DFT results

## CsCuSnF₆ [P312]
DFT (r2SCAN) results
ΔE_f: -2.46 eV atom⁻¹

## Mn₃ZnSeTe₃ [P3m1]
DFT (r2SCAN) results
ΔE_f: -0.63 eV atom⁻¹

## BaAl₄Se₇ [Pc]
r²SCAN+D3 results
ΔE_f: -1.29 eV atom⁻¹

## La₅Ag [Cm]
DFT (r2SCAN) results
ΔE_f: -0.08 eV atom⁻¹

## YAuSe₂ [Ama2]
DFT (r2SCAN) results
ΔE_f: -1.32 eV atom⁻¹

## Mo4S2Se5Te [P3m1]
r²SCAN+rVV10 results
ΔE_f: -0.74 eV atom⁻¹

## Na₂ScMnSe₄ [P2/m]
hybrid DFT (HSE06) results
ΔE_f: -1.35 eV atom⁻¹

## TlPbPuBr₆ [P3̄1c]
r²SCAN+rVV10 results
ΔE_f: -1.39 eV atom⁻¹

## Ba₂Bi₂O₅ [P4/mmm]
optB88-vdW results
remark: doubtful: it includes the strain energy of another functional's geometry
ΔE_f: -2.12 eV atom⁻¹

## AgScSn₂Te₄ [P2/m]
r²SCAN+rVV10 results
ΔE_f: -0.54 eV atom⁻¹

## Na2SrV3O9 [P21/c]
r²SCAN+U results
ΔE_f: -2.60 eV atom⁻¹

## Sr2Fe2(PO4)3F2 [P-1]
r²SCAN+U results
ΔE_f: -2.65 eV atom⁻¹

## RbTlRe₂O₈ [P3̄m1]
r²SCAN+rVV10 results
ΔE_f: -1.78 eV atom⁻¹

## ErAsSe [Pnma]
DFT (r2SCAN) results
ΔE_f: -1.64 eV atom⁻¹

## PdRuMoO₆ [P4₂nm]
DFT (r2SCAN) results
ΔE_f: -1.34 eV atom⁻¹

## CsPuHCl₆ [P1]
r²SCAN+U results
ΔE_f: -1.78 eV atom⁻¹